First-principles data

## germanium phosphide, neutral Ge_P center in a sheet, 48-atom cell, P-rich
HSE results
remark: doubtful: it includes the strain energy of another functional's geometry
energy of formation: 1.66 eV

## IrMoO6 (P21/c), neutral O vacancy, site 4e at 0.18 0.21 0.47, O-rich
r²SCAN results
energy of formation: 1.47 eV

## MgTiPdIn (P4mm), neutral Mg vacancy, 32-atom cell, from the pure elements
HSE results
remark: doubtful: it includes the strain energy of another functional's geometry
energy of formation: 1.30 eV

## CaNiSb₂ (P4/nmm), neutral V_Sb center (4-fold site), 32-atom cell, from the pure elements
LDA results
remark: doubtful: it includes the strain energy of another functional's geometry
energy of formation: 2.95 eV